{"formula": "Mg3NiO4", "sg": "Pm-3m, cubic", "case": "+1.5% uniaxial deformation along [110]", "xc": "DD-RSH-CAM", "theoretical energy gap [eV]": 6.2}
{"formula": "Cs2SiO2F2", "sg": "Pnma, orthorhombic", "xc": "HSE06", "theoretical energy gap [eV]": 5.9}
{"formula": "Pt8NiPd", "sg": "P4/m, tetragonal", "case": "+0.8% isotropic strain within the (001) plane", "xc": "HSE06", "theoretical energy gap [eV]": 0.0}
{"formula": "CsTiF3", "sg": "P-6m2, hexagonal", "xc": "r²SCAN", "theoretical energy gap [eV]": 0.6}
{"formula": "Mg4PdCu2", "sg": "R-3m, rhombohedral", "xc": "HSE06", "theoretical energy gap [eV]": 0.0}
{"formula": "Ti2RhPtZn2", "sg": "P-6m2", "xc": "GGA-PBEsol", "theoretical energy gap [eV]": 0.0}
{"formula": "C3H6CrN2O6", "sg": "P2_1/m, monoclinic", "xc": "PBEsol0", "theoretical energy gap [eV]": 3.6}
{"formula": "Ge2SeTe", "case": "sheet, -1.5% biaxial strain in its plane", "xc": "HSE06", "theoretical energy gap [eV]": 1.1}